* a-Ga$_{15}$Te$_{73.1}$S$_{11.9}$: r2SCAN+D3 (remark: a learned potential made the glass) calculated bandgap energy with band tails omitted 0.970 eV
* a-Ge$_{29}$Si$_{10}$Se$_{20.7}$S$_{40.3}$: HSE06 (remark: a learned potential made the glass) calculated bandgap energy with band tails omitted 2.570 eV
* amorphous Ge39Se61: HSE06 (remark: a learned potential made the glass) calculated bandgap energy with band tails omitted 2.044 eV